First-principles data

At the r2SCAN+rVV10 level, Si19.3La14.3Zr2.1O64.3 glass (remark: a learned potential made the glass; this method failed its lab check; its conductivities tend to be low) shows a Allen-Feldman thermal conductivity (100 K) of 0.354 W/(m K), a Allen-Feldman thermal conductivity (150 K) of 0.463 W/(m K), a Allen-Feldman thermal conductivity (200 K) of 0.538 W/(m K), a Allen-Feldman thermal conductivity (250 K) of 0.591 W/(m K), a Allen-Feldman thermal conductivity (400 K) of 0.683 W/(m K) and a Allen-Feldman thermal conductivity (500 K) of 0.716 W/(m K).
At the r2SCAN+rVV10 level, defect chalcopyrite Al2CdTe4 shows a rms displacement along one axis at 298 K (Cd) of 0.135 Å, a rms displacement along one axis at 298 K (Al) of 0.116 Å and a rms displacement along one axis at 298 K (Te) of 0.116 Å.
According to PET-OMAD-S (machine-learned potential), Mg3Cd2ZnTe6 [P-4m2] (remark: without LO-TO splitting) has a highest zone-center phonon of 282 cm⁻¹.
At the HSE06 hybrid DFT level, NpIn2PbCl8 [P2/m, No. 10] shows a theoretical least direct gap of 1.71 eV.
According to r2SCAN meta-GGA, RhMgSr4 [C2/c, No. 15] has a states at the Fermi level per eV per atom of its element (Sr 4d) of 0.69 and a states at the Fermi level per eV per atom of its element (Rh 4d) of 0.22.
At the r2SCAN+rVV10 level, Pm-3m VIr3(111) on P-6m2 MoP(0001) shows a work of separation of 5.68 J/m², a shortest distance across of 2.50 Å and a contact potential of 1.10 eV.
According to r2SCAN meta-GGA, W2RuB2 [Immm] has a theoretical band gap of 0.00 eV.
At the r2SCAN meta-GGA level, TiHfP2 [P63mc, No. 186] shows an elastic constant (C11) of 236 GPa, an elastic constant (C12) of 88.4 GPa, an elastic constant (C13) of 99.9 GPa, an elastic constant (C33) of 270 GPa and an elastic constant (C44) of 137 GPa.
According to r2SCAN meta-GGA, Y7TbH16 [Fm-3m, No. 225] has a density of 4.70 g/cm³, an energy above competing phases of 0 meV/atom and a states at Fermi level of 0.21 per eV per atom.
According to HSE06 hybrid DFT, BiScSe3 [P21/m, No. 11] has a lowest optical phonon at the zone centre (negative if imaginary) of 37.15 cm⁻¹.
At the r2SCAN+U shifted to the HSE06 gap level, UIn2BaBr8 [P2/m, No. 10] shows a theoretical onset above band gap of 0.17 eV, an onset of direct absorption at 10 per μm of 4.53 eV, a direct absorption at 589 nm of 0.00 per μm and an efficiency of an ideal solar cell 0.5 μm thick by direct absorption of 14.3 %.
At the r2SCAN+rVV10 with HSE06 band edges level, the LaAlO3(11−20)/TiN(001) interface shows an electron barrier of 0.713 eV.
According to r2SCAN meta-GGA, Ni2YLaGe2 [P-3m1, No. 164] has a mean Bader charge (La) of 1.51 e, a mean Bader charge (Y) of 1.75 e, a mean Bader charge (Ni) of -0.66 e and a mean Bader charge (Ge) of -0.97 e.
At the r2SCAN with HSE06 band edges level, antisite copper on the magnesium sublattice in copper magnesium tin sulfide [I-42m, No. 121] (under the most favorable growth conditions for the defect) shows a formation energy with Fermi level at valence band top (charge -1) of 0.94 eV.
According to r2SCAN+rVV10 shifted to the HSE06 gap, Ga2CuTlBr8 [P-3, No. 147] has an onset of direct absorption at 1 per μm of 3.60 eV, a theoretical onset above band gap of 0.44 eV, an onset of direct absorption at 10 per μm of 3.91 eV, a direct absorption at 589 nm of 0.00 per μm and an efficiency of an ideal solar cell 0.5 μm thick by direct absorption of 1.1 %.
According to r2SCAN+U, RhCoCa3O6 [P-1, No. 2] has a volume of 11.9 Å³ per atom.